AuSbS3 in P21/m
functional: r2SCAN+rVV10
computed electronic band gap: 0.46 eV

Ca2SnSb2 in Immm
functional: hybrid DFT (HSE06)
mean atomic volume: 29.5 Å3/atom

MgAuGa3 in P21/m
functional: DFT (r2SCAN)
DOS at the Fermi level: 0.26 per eV per atom

Sc4PtAg2In in R-3m, (01-12) facet, outermost layer Ag, subsurface Sc
functional: DFT (r2SCAN)
displacement of surface silver atoms away from the middle of the slab: -0.23 angstrom

Th3Ni3Sn4 in I-43d
functional: DFT (r2SCAN)
shear modulus G: 35 GPa
E: 93 GPa

SnGe7 in R3
functional: DFT-PBEsol
lowest ω_opt(Γ) (< 0 if imaginary): 50.90 cm⁻¹

NaAlO2 in Pna21
functional: DFT (r2SCAN)
crystal density: 2.77 g/cm^3
formation energy with respect to competing phases: -107 meV atom⁻¹
cohesive energy per atom: 5.40 eV atom⁻¹
experiment: density 2.693 g/cm³ (β)

Rb3PbCr2Br9 in Cm
functional: r2SCAN+U+rVV10
magnetization M: 0.53 μB per atom

HfPdZnIn in F-43m
functional: DFT (r2SCAN)
interband ε2 averaged over 800–2500 nm: 16

MgAlF5 in P212121
functional: hybrid DFT (HSE06)
computed electronic band gap: 9.74 eV

GaCrTeO6 in P42nm, at 300 K
functional: r2SCAN+U
heat-carrier mean free path (median): 99 nm
thermal-conductivity-weighted median phonon group velocity: 4.2 km/s
median phonon lifetime (heat-carrying modes): 19 ps

SrMg2N2 in P-3m1, C on N's site
functional: r2SCAN with HSE06 band edges
ε(3+/2+) − Ev: 0.00 eV
Ec − ε(3+/2+): 2.91 eV
ε(0/−) − Ev: 1.47 eV
Ec − ε(0/−): 1.44 eV

Ra2NiPoO6 in R-3m
functional: r2SCAN+U
in-plane electron effective mass m*ab: 0.44 m_0
electron effective mass me* along the c direction: 0.63 m_0

Ca3Ru2Ge7 in Cmmm
functional: DFT (r2SCAN)
mean atomic volume: 20.0 Å3/atom

Sc3SbTe3 in I4132
functional: r2SCAN+rVV10
occupation n_3d per Sc atom: 1.7
band center ε_3d − EF of occupied Sc states: -2.59 eV
occupation n_5s per Sb atom: 1.6
band center ε_5s − EF of occupied Sb states: -9.47 eV
occupation n_5p per Sb atom: 4.1
band center ε_5p − EF of occupied Sb states: -2.57 eV

ZrNi4Sn in F-43m
functional: LDA (VWN)
average DOS within approximately ±0.2 eV of the Fermi level: 0.988 states/eV per atom